Computed values

Q: What does DFT-r2SCAN give for tantalum nickel germanide (Ta5Ni2Ge3) [#11]?
A: The cell volume V (Z = 2) is 309.4 Å³ and the volume per atom is 15.47 Å³.

Q: What does N12 give for strontium copper nitride (Sr8CuN4) [#166]?
A: The volume of the unit cell (hexagonal axes, Z = 3) is 1078 Å³.

Q: What does SCAN give for hexagonal cadmium(II) selenide?
A: The cell volume V (4 atoms) is 115.0 Å³.

Task: estimate the DFT-HSE06 result for NaGeTaO5 [C2/c].
Answer: unit cell volume (32 atoms) 416.3 Å³

Task: estimate the DFT-PBEsol result for thallium strontium lead fluoride (Tl2Sr3Pb2F12) [#12].
Answer: cell volume V 699.2 Å³ and number of formula units Z 2

Q: What does DFT-PBE give for HfO2 [P42/nmc]?
A: The volume of the unit cell (Z = 2) is 67.34 Å³.

Task: estimate the rSCAN result for GaInSc2Mg2C4 [#121].
Answer: unit cell volume 305.5 Å³ and number of formula units Z 2

Task: estimate the DFT-r2SCAN result for Zn2(HCO2)3(OH) [#1].
Answer: volume of the unit cell (Z = 1) 156.8 Å³

Q: What does DFT-r2SCAN give for WTeO5 [#25]?
A: The unit-cell volume (Z = 1) is 102.3 Å³.

Q: What does DFT (LDA) give for SnCdNaCsS4 [#82]?
A: The unit cell volume (16 atoms) is 428.6 Å³ and the volume per atom is 26.79 Å³.

Q: What does DFT-PBEsol give for indium gallium phosphide (In4GaP5) [#44]?
A: The volume of the conventional unit cell is 485.1 Å³ and the number of atoms in the cell is 20.

Task: estimate the MACE-MPA-0 (machine-learned potential) result for potassium cadmium titanium oxide (K2CdTiO4) [#82] (remark: doubtful: it relaxed to a cell whose proportions differ from the given one's by over 8%).
Answer: volume of the conventional unit cell 297.8 Å³ and number of formula units Z 2